DFT results

Ga3AlO6 (space group R-3, #148) by r2SCAN meta-GGA → orientation-averaged linear expansion coefficient α(300 K) 6.6 ×10⁻⁶ K⁻¹, average linear CTE (300–1000 K) 8.3 ×10⁻⁶ K⁻¹, coefficient of thermal expansion at room temperature in the full quasiharmonic approximation 6.8 ×10⁻⁶ K⁻¹, Grüneisen parameter γ at room temperature 1.46, thermal pressure coefficient at room temperature 4.6 MPa/K, ΔV_ZP/V_static 0.82 % of volume
CuAu-I GaAlAs2 by r2SCAN meta-GGA → orientation-averaged linear expansion coefficient α(300 K) 5.4 ×10⁻⁶ K⁻¹, average linear CTE (300–1000 K) 6.1 ×10⁻⁶ K⁻¹, coefficient of thermal expansion at room temperature in the full quasiharmonic approximation 5.6 ×10⁻⁶ K⁻¹, Grüneisen parameter γ at room temperature 0.73, thermal pressure coefficient at room temperature 1.2 MPa/K, ΔV_ZP/V_static 0.40 % of volume
chalcopyrite AgAlSe2 by r2SCAN meta-GGA → orientation-averaged linear expansion coefficient α(300 K) 6.6 ×10⁻⁶ K⁻¹, average linear CTE (300–1000 K) 7.2 ×10⁻⁶ K⁻¹, coefficient of thermal expansion at room temperature in the full quasiharmonic approximation 6.8 ×10⁻⁶ K⁻¹, Grüneisen parameter γ at room temperature 0.73, thermal pressure coefficient at room temperature 1.1 MPa/K, ΔV_ZP/V_static 0.42 % of volume
Sc3MgN (space group Pm-3m, #221) by r2SCAN meta-GGA → orientation-averaged linear expansion coefficient α(300 K) 8.5 ×10⁻⁶ K⁻¹, average linear CTE (300–1000 K) 9.4 ×10⁻⁶ K⁻¹, coefficient of thermal expansion at room temperature in the full quasiharmonic approximation 8.7 ×10⁻⁶ K⁻¹, electronic contribution to the thermal expansion coefficient -0.1 ×10⁻⁶ K⁻¹, Grüneisen parameter γ at room temperature 1.19, thermal pressure coefficient at room temperature 2.4 MPa/K
Ca2Bi (space group I4/mmm, #139) by r2SCAN+rVV10 → orientation-averaged linear expansion coefficient α(300 K) 17.3 ×10⁻⁶ K⁻¹, coefficient of thermal expansion at room temperature in the full quasiharmonic approximation 18.8 ×10⁻⁶ K⁻¹, electronic contribution to the thermal expansion coefficient -0.1 ×10⁻⁶ K⁻¹, Grüneisen parameter γ at room temperature 1.45, thermal pressure coefficient at room temperature 1.8 MPa/K, ΔV_ZP/V_static 0.45 % of volume
tapiolite FeTa2O6 by r2SCAN+U → orientation-averaged linear expansion coefficient α(300 K) 5.0 ×10⁻⁶ K⁻¹, average linear CTE (300–1000 K) 6.1 ×10⁻⁶ K⁻¹, coefficient of thermal expansion at room temperature in the full quasiharmonic approximation 5.2 ×10⁻⁶ K⁻¹, Grüneisen parameter γ at room temperature 1.12, thermal pressure coefficient at room temperature 3.0 MPa/K, ΔV_ZP/V_static 0.53 % of volume
Gd3Ga5O12 (space group Ia-3d, #230) by r2SCAN meta-GGA → orientation-averaged linear expansion coefficient α(300 K) 7.1 ×10⁻⁶ K⁻¹, average linear CTE (300–1000 K) 8.4 ×10⁻⁶ K⁻¹, coefficient of thermal expansion at room temperature in the full quasiharmonic approximation 7.3 ×10⁻⁶ K⁻¹, Grüneisen parameter γ at room temperature 1.34, thermal pressure coefficient at room temperature 3.6 MPa/K, ΔV_ZP/V_static 0.67 % of volume [experiment: linear thermal expansion coefficient 9.5 10⁻⁶/K (garnet, single crystal, 300 K)]